Computed values

formula & symmetry & functional & volume of the conventional unit cell (14 atoms) [Å³] \\
\hline
Ta2O5 & Pmm2 & GGA-PBEsol & 173.6 \\